Calculated properties

Calculations on SrCoF5 (strontium cobalt fluoride) (P2_1/c, no. 14) with r2SCAN+U yield a K0 of 64 GPa.
Calculations on Ti3Rh (Cmcm) with DFT-r2SCAN yield an electronic DOS in a window of about ±0.2 eV centered on the Fermi energy of 0.840 states/eV per atom.